Computed values

Crystal & Symmetry & Theory & K$_0$ [GPa] \\
\hline
Ir4Ni2AlIn5 & I4/mmm & PBEsol & 180 \\
LaZn2 & P6/mmm & r²SCAN & 52 \\
Ag$_4$HgCl$_7$ & P$\bar{1}$ & r2SCAN+rVV10 & 32 \\
Ta$_2$BC & Cmcm & r²SCAN & 301 \\